Simulation summary

1. AlIrLu [P$\bar{6}$2m], (0001) biaxial strain, ε = -3.6%: PBEsol (remark: doubtful) energy relative to the unstrained cell 13.45 meV/atom
2. Co$_2$Cu$_2$SeTe$_5$(021) surface [Pmmn]: r2SCAN surface energy 0.37 J/m2
3. F$_7$KPdZr [Pnna]: HSE06 calculated band gap 4.05 eV
4. Al$_3$B$_4$LaO$_{12}$ [R32]: r2SCAN largest Pockels coefficient 1.14 pm/V, largest n3r 6.67 pm/V, largest n3r over the permittivity along the field 0.66 pm/V